According to r²SCAN, AcAs2O6Cl (C2/c) has an energy above hull of 61 meV/atom, a cohesive energy of 4.71 eV/atom, a density of 4.46 g/cm³ and a formation energy with spin-orbit coupling of -1.946 eV/atom.
According to r²SCAN, CdSbAsO6 (P-31c) has an energy above hull of 14 meV/atom, a cohesive energy of 4.08 eV/atom, a density of 6.26 g/cm³ and a formation energy with spin-orbit coupling of -1.456 eV/atom.
According to r2SCAN+rVV10, LaAs3S6 (P2_1/m) has an energy above hull of 79 meV/atom, a cohesive energy of 3.89 eV/atom and a density of 3.96 g/cm³.
At the r²SCAN level, CaPu(BO3)2 (R-3) shows an energy above hull of 52 meV/atom, a cohesive energy of 6.55 eV/atom, a density of 5.46 g/cm³ and a formation energy with spin-orbit coupling of -3.092 eV/atom.
At the r²SCAN level, SrSnTeO6 (P312) shows an energy above hull of 0.0 meV/atom, a cohesive energy of 4.67 eV/atom, a density of 5.43 g/cm³ and a formation energy with spin-orbit coupling of -1.949 eV/atom.
At the r2SCAN+rVV10 level, Rb3ScCl6 (Fm-3m) shows an energy above hull of 77 meV/atom, a cohesive energy of 3.84 eV/atom and a density of 2.59 g/cm³.
According to r²SCAN, Sr2P2O7 (Pnma) has an energy above hull of 0.0 meV/atom, a cohesive energy of 5.77 eV/atom and a density of 3.65 g/cm³. As measured, Sr2P2O7 (α, Pna21) has a density of 3.65 g/cm³ (X-ray).
At the r2SCAN+U+rVV10 level, V3OF11 (Pc) shows an energy above hull of 2 meV/atom and a density of 3.46 g/cm³.